Simulation summary

## trigonal ordered In₀.₅Ga₀.₅S (#156)
DFT (LDA) results
unit cell volume (8 atoms): 181.2 Å³

## cubic CuGaSc₂ (#225)
DFT-r2SCAN results
unit cell volume (Z = 4): 286.4 Å³

## rhombohedral BeSe₄TeZn₄ (#160)
DFT-PBEsol results
unit cell volume (hexagonal axes): 670.0 Å³
number of formula units Z: 3

## tetragonal Lu₃N₁₁Si₆ (#100)
DFT-r2SCAN results
unit cell volume: 465.6 Å³
number of formula units Z: 2
volume per atom: 11.64 Å³

## orthorhombic Al₃As₅Ga₂ (#44)
HISS results
unit cell volume: 451.5 Å³
number of formula units Z: 2

## Cd8ZnHg3S2Se10 (P1)
Stillinger-Weber (force field) results
unit cell volume (24 atoms): 644.9 Å³

## PdCu5Zn2 (Pbam)
DFT-r2SCAN results
unit cell volume (16 atoms): 197.8 Å³

## MgSO3 (Pnma)
DFT-r2SCAN results
unit cell volume: 254.6 Å³
number of atoms in the cell: 20

## HfScB4 (Pmmm)
PET-OMAD-S (machine-learned potential) results
unit cell volume (Z = 1): 58.60 Å³

## hexagonal MgNaSb (#186)
DFT-r2SCAN results
unit cell volume: 154.7 Å³
number of formula units Z: 2

## orthorhombic Al₂K₃Sb₃ (#63)
r2SCAN+rVV10 results
unit cell volume: 1084 Å³
number of atoms in the cell: 32

## Pt3P4 (Pc)
r2SCAN+rVV10 results
unit cell volume: 1093 Å³
number of formula units Z: 10

## tetragonal O₇SnTh₃ (#129)
DFT-r2SCAN results
unit cell volume (Z = 2): 338.1 Å³

## monoclinic CoCr₃Te₈ (#12)
r2SCAN+rVV10 results
unit cell volume (Z = 2): 605.5 Å³
volume per atom: 25.23 Å³

## Hf2CN (I41/amd)
DFT-r2SCAN results
unit cell volume (16 atoms): 192.8 Å³
volume per atom: 12.05 Å³

## orthorhombic AlInZr₂ (#65)
OFR2 results
unit cell volume: 162.0 Å³
number of formula units Z: 2